Calculated properties

When CoFe₂ (space group Cmmm) is calculated with DFT (LDA), the conventional cell volume (12 atoms) is 127.0 Å³.

We ran r2SCAN+rVV10 on Cs₄PtTe (space group Pmn2₁) and found that its cell volume (12 atoms) is 532.8 Å³.